compound, symmetry, system, method, remark, defect formation energy [eV]
monoclinic HfTiGe2Te8, No. 8, "neutral tellurium vacancy defect (site 1 of 8), 36-atom cell, chemical potentials of the pure elements", DFT-LDA, doubtful: it includes the strain energy of another functional's geometry, 2.32
cubic SrTaO3, -, "neutral strontium-on-tantalum antisite defect, 40-atom cell, chemical potentials of the pure elements", DFT (PBEsol), -, 1.98
tetragonal Ga4Al2P3Sb3, No. 115, "neutral gallium vacancy defect (site 2 of 2), 24-atom cell, chemical potentials of the pure elements", DFT (PBE), -, 2.35
monoclinic InAlBN3, No. 8, "neutral boron-on-aluminum antisite defect (site 2 of 2), 36-atom cell, chemical potentials of the pure elements", DFT (r2SCAN), doubtful: it includes the strain energy of another functional's geometry, 1.50
trigonal NbMo2CN2, No. 156, "neutral nitrogen interstitial, 24-atom cell, chemical potentials of the pure elements", DFT (r2SCAN), -, 3.58
PtPdTe4, P21/c, "neutral Te-on-Pd antisite, 24-atom cell, from the pure elements", DFT-LDA, doubtful: it includes the strain energy of another functional's geometry, 2.46
HfSiC2, P3m1, "neutral C vacancy (site 3 of 6), 36-atom cell, from the pure elements", DFT (PBEsol), -, 1.59
trigonal GaAl2Sb3, No. 156, "neutral antimony vacancy defect (next to 1 Al and 3 Ga), 24-atom cell, chemical potentials of the pure elements", SevenNet-0+D3(BJ) (machine-learned potential), -, 2.13